r2SCAN+U predicts that Fe11O16 (C2) has an average volume per atom of 11.1 Å3/atom.
DFT-r2SCAN predicts that Ru2Rh (P-3m1) has an average volume per atom of 13.6 Å3/atom.
DFT-PBE gives WIrB6 (R3m) an average volume per atom of 9.4 Å3/atom.
DFT-r2SCAN predicts that K3W2Mo2O12 (P4/mmm) has an average volume per atom of 12.4 Å3/atom.